crystal, symmetry, case, functional, remark, result, lab value
Ba3Sr2CdO6, C2, -, GGA-PBEsol, -, ΔE_f -2.41 eV/atom, -
Ba2HoTaO6, I4/m, -, HSE, 4f levels left out, calculated direct gap E_g^dir 5.06 eV; calculated band gap including spin-orbit coupling 4.95 eV; calculated minimum vertical band gap in the presence of SOC 4.95 eV, -
RbNiO6I, P312, -, r²SCAN, -, average volume per atom 15.3 Å3/atom, -
ZnMnCrS4, Imma, at T = 300 K, r²SCAN, -, phonon frequency at 50% of cumulative κ_lat (grain size 100 nm) 74 1/cm; phonon frequency at 90% of cumulative κ_lat (grain size 100 nm) 177 1/cm, -
NiRh2Se2, Ibam, -, r²SCAN, -, σ_abs/V for a small spherical nanoparticle in water at λ = 400–700 nm 13 μm²/μm³; σ_abs/V for a small spherical nanoparticle in water at λ = 700–1350 nm 3.7 μm²/μm³, -
hexagonal ZrO, P-62m, at T = 600 K, r²SCAN, "metallic, and in good metals electrons carry most of the heat; the lattice part leaves out scattering by electrons, so may be too high", κ_ph 17 W/(m·K); lattice thermal conductivity κ_l in the absence of isotopic disorder 18 W/(m·K); κ_lat (grain size 100 nm) 12 W/(m·K); lattice contribution to the thermal diffusivity 5.6 mm²/s; isochoric heat capacity per unit volume 3.03 MJ/(m³ K); C_v-weighted anharmonic phonon linewidth as % of frequency 0.94, -
AgScP2S6, P-31c, "(0001) surface, ending in 3 S over P, from the bulk band edges", r2SCAN+rVV10, -, E_vac − E_CBM 4.20 eV, -
Mg3Rh4Ge, I4/mmm, -, r²SCAN, -, B_0 152 GPa, -
NiIrO4, I41md, -, r²SCAN, -, B_0 227 GPa, -
Na6MgS4, P63mc, "N on S's site, site 2b at 1/3 2/3 0.06, in the growth that favours it most", r2SCAN with HSE06 band edges, -, E_form (E_F at midgap) 3.07 eV, -
Ti2AlC, R-3m, -, DFT-LDA, -, ΔE_f -0.72 eV/atom, -
Mg3ZrAu4, Im-3m, -, HSE, doubtful: it includes the strain energy of another functional's geometry, ΔE_f -0.51 eV/atom, -
Pb4TiO6, Cc, -, r²SCAN, -, ρ 7.72 g/cm³; ΔE vs. competing phases 101 meV/atom; atomization energy per atom 4.74 eV/atom, -
Sc2AgAu, P4/mmm, -, r²SCAN, -, DOS at the Fermi level 0.66 per eV per atom, -
CaTiO3, I4/m, -, r²SCAN, -, electron effective mass m* 2.37 m₀, -
NiHf2S4, Cm, -, r²SCAN, -, Pugh ratio (K/G) 1.72; longitudinal sound velocity v_L 4.56 km s⁻¹; transverse sound velocity 2.61 km s⁻¹; average speed of sound 2.90 km s⁻¹; Debye temperature θ_D 324 K; κ_min 0.77 W/(m·K), -
Ca3Hf2ZrN6, C2/m, at T = 300 K, r²SCAN, -, phonon frequency at 50% of cumulative κ_lat (grain size 100 nm) 129 1/cm; phonon frequency at 90% of cumulative κ_lat (grain size 100 nm) 341 1/cm, -
Sr2Pd4Ge3Bi, P-4m2, -, r²SCAN, -, ω_p 4.61 eV; root-mean-square Fermi velocity 6.19 ×10⁵ m/s; product of resistivity and mean free path 15.0 ×10⁻¹⁶ Ω m²; lowest Drude plasma frequency 2.50 eV; largest intraband plasma frequency 5.37 eV; product of resistivity and electron mean free path along the most favourable axis 11.3 ×10⁻¹⁶ Ω m², -
CuAl3P2Se2, P-4m2, V_P defect, HSE, further charges may be stable, (+/−) defect level above the top of the valence band 0.89 eV; (+/−) defect level below the bottom of the conduction band 1.01 eV, -
BaAg2CuV2O8, P-1, -, r2SCAN+U, -, net magnetic moment μ 0.07 μB per atom, -
Ti5Ga3S, P63/mcm, -, r²SCAN, -, net magnetic moment μ 0.00 μB per atom, -
CaPdSi, Imm2, -, r²SCAN, -, Re(ε) at 633 nm 5.0; imaginary part of the dielectric function at 633 nm 18, -
delafossite CuInO2, R-3m, "Se substituting for O, 1 in 14", r2SCAN+rVV10, -, calculated widest DOS gap near the Fermi level E_F 0.709 eV; calculated highest occupied to lowest unoccupied eigenvalue gap 0.709 eV, -
Ag6MgF8, R-3, -, r²SCAN, -, electron effective mass m* 0.52 m₀, -
La2TaNbSe8, C2, -, rev-vdW-DF2, doubtful: it includes the strain energy of another functional's geometry, ΔE_f -1.18 eV/atom, -
orthorhombic ZnAs(0 0 1) surface, -, -, "HSE06, as a correction to r2SCAN+rVV10", edges about 0.4 eV higher on a face of like energy, surface ionisation energy calculated with HSE06 4.81 eV; depth of the HSE06 conduction band minimum below the vacuum level 3.90 eV, -
Y3AlVS7, P63, -, r²SCAN, -, u_rms of S along c at 298 K 0.085 angstrom; r.m.s. amplitude of thermal vibration of S transverse to the c-axis at T = 298 K 0.087 angstrom, -
Sr3La3Au4, Amm2, -, r²SCAN, -, reflectance at 450 nm 53 %; reflectance at 550 nm 65 %; reflectance at 633 nm 64 %; reflectance at 650 nm 64 %, -
CuCd2InS4, I-42m, at T = 300 K, r²SCAN, -, "intragrain lattice thermal conductivity along a for a grain size of 100 nm 3.4 W/(m·K); single-grain lattice thermal conductivity κ_l (b axis, 100 nm grain) 3.4 W/(m·K); intragranular κ_lat along the c axis (grain size 100 nm) 3.2 W/(m·K)", -
BaAl2O(BO3)2, R32, "N on O's site, site 18f at 0.03 0.57 0.93", r2SCAN with HSE06 band edges, -, "E_ZPL (electron capture, initial charge 0) 3.21 eV; relaxation energy for electron capture in charge state 0 1.36 eV; average phonon energy for electron capture in charge state 0 89 meV; configuration-coordinate crossing-point barrier for electron capture by the 0 charge state 0.63 eV; emission peak energy for radiative electron capture in charge state 0 1.85 eV; PL band width W(300 K) for electron capture by the 0 state 0.85 eV", -
ZnIn2TeSe3, P1, "Se_Te defect, in the growth regime where the defect forms most readily", r2SCAN+rVV10 with HSE06 band edges, -, E_form (E_F at midgap) -0.02 eV, -
brucite (Mg(OH)2), -, -, GGA-PBE, "of the electrons alone, at long wavelengths", index of refraction (n) 1.61; birefringence magnitude 0.00788, "refractive index = 1.58 (brucite, at 589 nm), size of the birefringence = 0.021 (brucite, optically positive)"